First-principles data

Crystal	Space group	Case	Functional	Remark	Result
BaNi4InO7	F-43m	-	rMS-RPBEl	-	magnetic moment per atom 0.69 Bohr magnetons per atom
C1b MnAuSb	-	-	r2SCAN	-	volume-normalized absorption cross section of a small nanosphere in water (400–700 nm) 20 μm²/μm³; volume-normalized absorption cross section of a small nanosphere in water (700–1350 nm) 5.9 μm²/μm³
RbThSe2F	P2_1/m	-	r²SCAN+rVV10 shifted to the HSE06 gap	-	refractive index n (λ → ∞) 2.11; ε_∞ 4.44; real part of the complex refractive index at 589 nm 2.22; double refraction at long wavelengths 0.301; 589 nm birefringence 0.376; ν_d 13
Sr3BiAs	Pmmn	holes	r²SCAN with spin–orbit coupling	The undoped crystal's own electrons and holes change the coefficient by 10 μV/K or more up to 10¹⁹ per cm³ at 900 K, and the second set's often at heavier doping and lower temperature too. Those values hang on the gap, and on giving electrons and holes the same relaxation time. r2SCAN usually makes a gap too narrow. HSE06 gives these bands a gap of 0.89 eV	900 K Seebeck coefficient when doped to 1e+18 carriers per cubic centimeter 163 μV/K; 900 K Seebeck coefficient when doped to 1e+19 carriers per cubic centimeter 427 μV/K; 900 K Seebeck coefficient when doped to 1e+20 carriers per cubic centimeter 252 μV/K; 900 K Seebeck coefficient when doped to 1e+21 carriers per cubic centimeter 115 μV/K
Sr8Mg2Ga	C2/m	-	r2SCAN	metallic, and in good metals electrons carry most of the heat	B/G 1.84; longitudinal sound velocity 3.15 km/s; transverse sound velocity 1.77 km/s; average sound velocity 1.97 km/s; T_D 166 K; glass limit of κ_lat 0.30 W m⁻¹ K⁻¹
V(SeO3)2	P2_1/c	calculated at 300 K	r²SCAN+U	-	third- to second-order force ratio F_3/F_2 in percent at classical thermal displacements 15; Γ_4ph as a percentage of Γ_total for heat-carrying phonons 12; off-diagonal contribution to lattice thermal conductivity in percent 8
Ca3MgRh8	R3m	-	r2SCAN	-	optical dielectric constant (real part, 633 nm) -19; imaginary part of the dielectric function at 633 nm 18
ZnIn2SnP4	I-4	-	r2SCAN	-	formation energy per atom -0.32 eV per atom